Computed values

Formula; Symmetry; Functional; Result
orthorhombic BiMg₂O₆P; Pnma, No. 62; r2SCAN; "percent change of axes for 1 percent of volume (a) 0.54; percent change of axes for 1 percent of volume (b) 0.20; percent change of axes for 1 percent of volume (c) 0.26"
FeB-type HfSi; Pnma; r2SCAN; "percent change of axes for 1 percent of volume (a) 0.36; percent change of axes for 1 percent of volume (b) 0.34; percent change of axes for 1 percent of volume (c) 0.30"
tetragonal BaPdF₄ (barium palladium fluoride); I4/mcm, No. 140; r2SCAN; "percent change of axes for 1 percent of volume (a) 0.36; percent change of axes for 1 percent of volume (c) 0.27"
monoclinic Sm₂NiMnO₆ (samarium nickel manganese oxide); P2₁/c, No. 14; r2SCAN+U; "percent change of axes for 1 percent of volume (a) 0.27; percent change of axes for 1 percent of volume (b) 0.43; percent change of axes for 1 percent of volume (c) 0.28"
Bi2TiO5; Cmc21; r2SCAN; "percent change of axes for 1 percent of volume (a) 0.25; percent change of axes for 1 percent of volume (b) 0.30; percent change of axes for 1 percent of volume (c) 0.45"
orthorhombic GeAsSe; Pnna, No. 52; r2SCAN+rVV10; "percent change of axes for 1 percent of volume (a) 0.07; percent change of axes for 1 percent of volume (b) 0.16; percent change of axes for 1 percent of volume (c) 0.77"
hexagonal GaHf₃N₂ (gallium hafnium nitride); P6₃/mmc, No. 194; r2SCAN; "percent change of axes for 1 percent of volume (a) 0.31; percent change of axes for 1 percent of volume (c) 0.38"
orthorhombic CaLaGaO₄ (calcium lanthanum gallium oxide); Pnma, No. 62; r2SCAN; "percent change of axes for 1 percent of volume (a) 0.43; percent change of axes for 1 percent of volume (b) 0.27; percent change of axes for 1 percent of volume (c) 0.30"
M-type TaGdO₄; C2/c, No. 15; r2SCAN; "percent change of axes for 1 percent of volume (a) 0.31; percent change of axes for 1 percent of volume (b) 0.47; percent change of axes for 1 percent of volume (c) 0.25"
hexagonal Co₃Si (cobalt silicide); P6₃/mmc, No. 194; r2SCAN; "percent change of axes for 1 percent of volume (a) 0.31; percent change of axes for 1 percent of volume (c) 0.39"
PtCoO₂ delafossite; -; r2SCAN+U; "percent change of axes for 1 percent of volume (a) 0.41; percent change of axes for 1 percent of volume (c) 0.18"